Simulation summary

[r²SCAN] Al9Ir2Ca (space group I41/amd, no. 141): bulk modulus B = 118 GPa
[r²SCAN] AuGeP (space group R3m): bulk modulus B = 77 GPa
[GGA-PBEsol] CuRhYLa (space group Amm2, no. 38): bulk modulus B = 79 GPa
[r2SCAN+U] Au2NiGeO4 (space group P2/m, no. 10): bulk modulus B = 174 GPa
[r²SCAN] TaBa2O5 (space group Pnma, no. 62): bulk modulus B = 83 GPa
[r²SCAN] NiCo3Si4 (space group R3, no. 146): bulk modulus B = 238 GPa
[r²SCAN] TaSc2N3 (space group P63/mmc, no. 194): bulk modulus B = 266 GPa
[r²SCAN] AlPt6Sr2P (space group R-3m, no. 166): bulk modulus B = 123 GPa